Calculated properties

Calculations on PdRh<sub>8</sub> [I4/mmm] with PET-OMat-S (machine-learned potential) yield a volume of the conventional unit cell (Z = 2) of 255.2 Å³.